Computed values

1. Ba<sub>2</sub>CaAl<sub>2</sub>P<sub>4</sub> (space group C2/m, no. 12), hydrogen at an interstitial site (H<sub>i</sub>): DFT-HSE06 transition level (+1/−1) above E<sub>v</sub> 0.88 eV, transition level (+1/−1) below E<sub>c</sub> 0.13 eV
2. Pb<sub>2</sub>(BO<sub>3</sub>)Br (space group P321, no. 150), vacancy on the oxygen sublattice (VO): r2SCAN with HSE06 band edges (remark: further charges may be stable) transition level (+2/0) above E<sub>v</sub> 2.25 eV, transition level (+2/0) below E<sub>c</sub> 2.03 eV
3. AgCuIn<sub>2</sub>S<sub>4</sub> (space group I-42m, no. 121), magnesium atom occupying a copper lattice site (MgCu): r2SCAN with HSE06 band edges (remark: further charges may be stable) donor level (+1/0) above E<sub>v</sub> 1.07 eV, donor level (+1/0) below E<sub>c</sub> 0.01 eV
4. antifluorite potassium hexachloroplatinate(IV) (space group Fm-3m), S<sub>Cl</sub>: r2SCAN+rVV10 with HSE06 band edges donor level (+1/0) above E<sub>v</sub> 1.17 eV, donor level (+1/0) below E<sub>c</sub> 1.90 eV, acceptor level (0/−1) above E<sub>v</sub> 2.73 eV, acceptor level (0/−1) below E<sub>c</sub> 0.34 eV
5. Sr<sub>2</sub>P<sub>2</sub>S<sub>6</sub> (space group P2<sub>1</sub>/c, no. 14), bromine atom occupying a sulfur lattice site (BrS), 4e Wyckoff site, (x, y, z) = (0.36, 0.5, 0.26): DD-RSH-CAM (remark: further charges may be stable) transition level (+1/−1) above E<sub>v</sub> 2.63 eV, transition level (+1/−1) below E<sub>c</sub> 2.47 eV
6. ZrRhSb (space group F-43m), Sn on Sb's site: DFT-HSE06 acceptor level (0/−1) above E<sub>v</sub> 0.03 eV, acceptor level (0/−1) below E<sub>c</sub> 1.51 eV
7. C8H7KO2S (space group P21/c), O vacancy, site 4e at 0.1 0.06 0.66: r2SCAN+rVV10 with HSE06 band edges double donor level (+2/+1) above E<sub>v</sub> 0.33 eV, double donor level (+2/+1) below E<sub>c</sub> 3.98 eV, donor level (+1/0) above E<sub>v</sub> 1.69 eV, donor level (+1/0) below E<sub>c</sub> 2.62 eV, acceptor level (0/−1) above E<sub>v</sub> 3.40 eV, acceptor level (0/−1) below E<sub>c</sub> 0.90 eV
8. PbUO<sub>4</sub> (space group Pbcm, no. 57), vacancy on the uranium sublattice (VU): r2SCAN with HSE06 band edges double acceptor level (−1/−2) above E<sub>v</sub> 1.07 eV, double acceptor level (−1/−2) below E<sub>c</sub> 2.06 eV, transition level (−2/−4) above E<sub>v</sub> 1.08 eV, transition level (−2/−4) below E<sub>c</sub> 2.06 eV, transition level (−4/−6) above E<sub>v</sub> 1.70 eV, transition level (−4/−6) below E<sub>c</sub> 1.43 eV
9. cubic BAs, hydrogen-vacancy pair (H<sub>i</sub>–V<sub>As</sub>): DFT-HSE06 (remark: v_As–H_i(0) can rearrange into a lower defect; v_As–H_i(-1) can rearrange into a lower defect; v_As–H_i can rearrange into a lower defect) acceptor level (0/−1) above E<sub>v</sub> 1.02 eV, acceptor level (0/−1) below E<sub>c</sub> 0.81 eV
10. La<sub>4</sub>N<sub>2</sub>Se<sub>3</sub> (space group C2/c, no. 15), nitrogen self-interstitial (N<sub>i</sub>): DFT-HSE06 (remark: further charges may be stable) transition level (+3/+1) above E<sub>v</sub> 0.94 eV, transition level (+3/+1) below E<sub>c</sub> 1.45 eV, transition level (+1/−1) above E<sub>v</sub> 1.45 eV, transition level (+1/−1) below E<sub>c</sub> 0.94 eV, transition level (−1/−3) above E<sub>v</sub> 2.21 eV, transition level (−1/−3) below E<sub>c</sub> 0.18 eV
11. BaAl<sub>2</sub>Te<sub>4</sub> (space group P4/nbm, no. 125), fluorine atom occupying a tellurium lattice site (FTe): DFT-HSE06 donor level (+1/0) above E<sub>v</sub> 1.92 eV, donor level (+1/0) below E<sub>c</sub> 0.34 eV, acceptor level (0/−1) above E<sub>v</sub> 2.09 eV, acceptor level (0/−1) below E<sub>c</sub> 0.16 eV
12. Na8GeAs4 (space group Fd-3m), Na vacancy, site 16c at 0 0 0: r2SCAN with HSE06 band edges (remark: further charges may be stable) transition level (+3/0) above E<sub>v</sub> 0.09 eV, transition level (+3/0) below E<sub>c</sub> 0.61 eV, acceptor level (0/−1) above E<sub>v</sub> 0.38 eV, acceptor level (0/−1) below E<sub>c</sub> 0.32 eV